Computed values

Q: What does G₀W₀@r2SCAN give for defect chalcopyrite CdIn2Te4 (start: r²SCAN)?
A: The least direct gap by G0W0 from r2SCAN is 1.87 eV and the excess of the least direct gap over the band gap by G0W0 from r2SCAN is 0.00 eV.
In the lab, it shows a smallest direct gap of 1.25 eV.

Task: estimate the r2SCAN+rVV10 result for HgP2N4 (space group Ama2).
Answer: energy of formation -0.28 eV/atom

Task: estimate the r²SCAN result for cristobalite-type BPO4 (biaxial ε_∥ = +1.5%, (110) plane).
Answer: energy relative to the unstrained cell 2.153 meV/atom and mean in-plane stress, positive in tension 2.740 GPa

Task: estimate the r²SCAN result for K3Nb3W2O15 (space group Cmm2).
Answer: electronic permittivity 5.02, lowest optical vibration 20 cm⁻¹, highest vibration at Γ, with the longitudinal shift 946 cm⁻¹, largest principal Born charge of Nb 9.79 e and largest principal refractive index 2.31